Simulation summary

Ba3Lu4O9 (#155), shear strain of +3.6% between the [11-20] and [1-100] directions by DFT (PBEsol) (remark: without LO-TO splitting) → highest optical phonon frequency at Γ 678 1/cm